Computed values

r²SCAN+rVV10 run on Ca2SeCl2 (space group No. 164) finished: cell volume per atom = 26.6 Å³ per atom
PET-OMAD run on WSiSb (space group No. 12) finished: temperature derivative of pressure at constant volume and 300 K from a machine-learned interatomic potential = 3.18 MPa/K
DFT (r2SCAN) run on Hf2SnP (space group No. 194) finished: magnetic moment per atom = 0.00 μB/atom
r²SCAN+D4 run on ordered Hf0.5Ti0.5Cl2 (space group No. 59) finished: magnetic moment per atom = 0.00 μB/atom
r²SCAN, of the electrons alone, at long wavelengths run on LaAgTa2O7 (space group No. 119) finished: refractive index = 2.085, birefringence magnitude = 0.029
DFT (r2SCAN) run on CaIr3Ge2 (space group Imma) finished: cell volume per atom = 17.1 Å³ per atom
DFT (PBEsol) run on GaAuPdSn (space group P3m1) finished: formation energy per atom = -0.35 eV per atom
r²SCAN+rVV10 run on Tl2Te2Br (space group No. 139) finished: cell volume per atom = 33.9 Å³ per atom
DFT (r2SCAN) run on NiMo (space group No. 221) (remark: doubtful) finished: average Fermi velocity = 3.369 10⁵ m/s
r²SCAN+rVV10 run on (01-18) beta-CoO2H surface, no spin finished: E_surf = 1.44 J/m2
DFT (r2SCAN) run on ordered RbMg0.5Cd0.5F3 (space group No. 123) finished: magnetic moment per atom = 0.00 μB/atom
DFT (r2SCAN) run on MnIrPt (space group No. 107) finished: max. atomic moment = 3.56 Bohr magnetons, J_s = 0.00 T, unsigned degree of spin polarisation at E_F = 0.0 %, energy of the lowest non-ferromagnetic order relative to the ferromagnetic state = -204 meV per magnetic atom
PET-OMat-S (machine-learned potential) run on Pd2CuIn (space group P3m1) finished: cell volume per atom = 16.4 Å³ per atom
DFT (r2SCAN) run on Cs2MgH4 (space group C2/m) finished: theoretical E_gap = 3.99 eV
r²SCAN+rVV10 run on Pb(SCN)Cl (space group No. 62) (remark: without LO-TO splitting) finished: top zone-centre optical mode = 2120 cm⁻¹
DFT (PBE) run on Al3BC3 (space group No. 194) finished: mass per unit volume = 2.62 g/cm3, decomposition energy (negative if stable) = 5 meV/atom, cohesive energy E_c = 5.82 eV per atom; vs experimental value: Al3BC3 (phase not stated): density 2.58 g/cm³ (ceramic)
r²SCAN+U run on MgNiO2 (space group No. 227) finished: theoretical E_gap = 3.75 eV
DFT (PBE) run on BaHfN2 (space group P4/nmm) finished: electron effective mass = 0.31 m_e
DFT (r2SCAN) run on PrMg3Zn4 (space group No. 229) finished: mass per unit volume = 4.90 g/cm3, density of states at the Fermi level = 0.608 per eV per atom
PET-OMat-S+D3(BJ) (machine-learned potential) run on zinc-blende CdTe (space group F-43m), -3% uniaxial strain along [111], other dimensions held finished: E(ε) − E(0) = 5.731 meV/atom, uniaxial stress (tension positive) = -1.856 GPa
DFT (PBE) run on Fe3CoB2 (space group No. 42) finished: formation energy per atom = -0.30 eV per atom
DFT (PBEsol) run on CdZn2SeTe2 (space group No. 8), on the lattice of CdZn2STe2 finished: lowest optical phonon frequency at Γ (imaginary shown as negative) = 37.22 cm⁻¹
hybrid DFT (HSE06) run on Sn2SiS4 (space group No. 13) finished: theoretical direct band gap = 1.69 eV; vs experimental value: Sn2SiS4 (monoclinic, P21/c): band gap 2.0 eV
r²SCAN+rVV10 run on B2 LiHg finished: energy width of the hyperbolic regime = 0.00 eV, CIELAB chroma C*_ab = 3, lightness L* = 90, red–green coordinate a* = 1, b* = -3, smallest principal value of ħω_p = 8.53 eV